| crystal | symmetry | theory | result |
|---|---|---|---|
| UPb2K2Se6 | C2/m | r2SCAN+rVV10 | electron density of states mass 31 m_e; effective density of conduction states at 300 K 4.3e+21 per cm³; distance to the next conduction band 0.21 eV; hole mass 1.0 m_e; hole density of states mass 3.2 m_e; effective density of valence states at 300 K 1.5e+20 per cm³ |
| FeTl2Cl3F | Immm | r2SCAN+U+rVV10 | electron density of states mass 1.0 m_e; effective density of conduction states at 300 K 2.7e+19 per cm³; distance to the next conduction band of its spin 0.68 eV; hole mass 1.6 m_e; hole density of states mass 2.8 m_e; effective density of valence states at 300 K 1.2e+20 per cm³ |
| Pm2NdNa3Te6 | C2/m | r2SCAN+rVV10 | electron density of states mass 1.1 m_e; effective density of conduction states at 300 K 3e+19 per cm³; distance to the next conduction band 0.29 eV; hole mass 0.61 m_e; hole density of states mass 1.1 m_e; effective density of valence states at 300 K 3e+19 per cm³ |
| Be2Li2O3 | C2/c | r2SCAN meta-GGA | electron density of states mass 0.73 m_e; effective density of conduction states at 300 K 1.6e+19 per cm³; distance to the next conduction band 0.92 eV; hole mass 3.8 m_e; hole density of states mass 5.2 m_e; effective density of valence states at 300 K 3e+20 per cm³ |
| C8H12MgN2O8 | P2_1/c | r2SCAN+rVV10 | electron density of states mass 5.3 m_e; effective density of conduction states at 300 K 3.1e+20 per cm³; distance to the next conduction band 0.06 eV; hole mass 3.1 m_e; hole density of states mass 3.4 m_e; effective density of valence states at 300 K 1.6e+20 per cm³ |
| Rb2InP | Amm2 | r2SCAN+rVV10 | electron density of states mass 2.1 m_e; effective density of conduction states at 300 K 7.5e+19 per cm³; distance to the next conduction band 1.94 eV; hole mass 0.88 m_e; hole density of states mass 1.9 m_e; effective density of valence states at 300 K 6.6e+19 per cm³ |
| sodium tetraiodoindate | P2_1/c | r2SCAN+rVV10 | electron density of states mass 1.4 m_e; effective density of conduction states at 300 K 4e+19 per cm³; distance to the next conduction band 0.00 eV; hole mass 2.4 m_e; hole density of states mass 3.1 m_e; effective density of valence states at 300 K 1.3e+20 per cm³ |
| triclinic cupric tungstate | - | r2SCAN meta-GGA | electron density of states mass 10 m_e; effective density of conduction states at 300 K 8e+20 per cm³; distance to the next conduction band of its spin 0.00 eV; hole mass 6.7 m_e; hole density of states mass 9.0 m_e; effective density of valence states at 300 K 6.7e+20 per cm³ |
| Li2AlCrO4 | P2/m | r2SCAN+U | electron density of states mass 6.9 m_e; effective density of conduction states at 300 K 4.6e+20 per cm³; distance to the next conduction band of its spin 0.20 eV; hole mass 4.0 m_e; hole density of states mass 6.0 m_e; effective density of valence states at 300 K 3.6e+20 per cm³ |
| YbMnP2O8 | P-1 | r2SCAN+U | electron density of states mass 25 m_e; effective density of conduction states at 300 K 3.2e+21 per cm³; distance to the next conduction band of its spin 1.33 eV; hole mass 5.2 m_e; hole density of states mass 5.4 m_e; effective density of valence states at 300 K 3.1e+20 per cm³ |
| magnesium gallium oxide | R3m | r2SCAN meta-GGA | electron density of states mass 0.28 m_e; effective density of conduction states at 300 K 3.8e+18 per cm³; distance to the next conduction band 3.04 eV; hole mass 4.3 m_e; hole density of states mass 4.6 m_e; effective density of valence states at 300 K 2.5e+20 per cm³ |
| K2SrF6 | P-1 | r2SCAN meta-GGA | electron density of states mass 31 m_e; effective density of conduction states at 300 K 4.4e+21 per cm³; hole mass 7.7 m_e; hole density of states mass 20 m_e; effective density of valence states at 300 K 2.2e+21 per cm³; distance to the next valence band 0.01 eV |
| U3SrBa2N8 | R3m | r2SCAN meta-GGA | electron density of states mass 16 m_e; effective density of conduction states at 300 K 1.7e+21 per cm³; distance to the next conduction band 0.01 eV; hole mass 1.9 m_e; hole density of states mass 5.8 m_e; effective density of valence states at 300 K 3.5e+20 per cm³ |
| Na2MoO6Se | P2_13 | r2SCAN meta-GGA | electron density of states mass 10 m_e; effective density of conduction states at 300 K 8.2e+20 per cm³; distance to the next conduction band 0.00 eV; hole mass 17 m_e; hole density of states mass 24 m_e; effective density of valence states at 300 K 3e+21 per cm³ |
| TiRa3O5 | I4/mcm | r2SCAN meta-GGA | electron density of states mass 1.1 m_e; effective density of conduction states at 300 K 2.9e+19 per cm³; distance to the next conduction band 0.48 eV; hole mass 1.2 m_e; hole density of states mass 7.0 m_e; effective density of valence states at 300 K 4.6e+20 per cm³ |
| Mn2SiF8 | C2/m | r2SCAN+U | electron density of states mass 0.54 m_e; effective density of conduction states at 300 K 1e+19 per cm³; distance to the next conduction band of its spin 0.83 eV; hole mass 13 m_e; hole density of states mass 19 m_e; effective density of valence states at 300 K 2.1e+21 per cm³ |